First-principles data

With DFT (PBE), we obtain for zinc-blende GeSi a conventional cell volume of 176.8 Å³ and a number of formula units Z of 4.
Calculations on Mg3MoO6 (R3, No. 146) with r2SCANh yield a conventional cell volume (hexagonal axes) of 311.4 Å³ and a number of formula units Z of 3.